Calculated properties

r2SCAN meta-GGA predicts that LaAgCu2F8 [I-4, #82] has a density of states effective mass for electrons of 6.0 m0, a Nc at 300 K of 3.7e+20 per cm³, an energy distance to the next-lowest conduction band with the same spin orientation of 0.08 eV, an energy of the opposite-spin conduction band minimum above the CBM of 2.18 eV, a hole eff. mass of 8.4 m0 and a density-of-states mass md* for holes of 14 m0.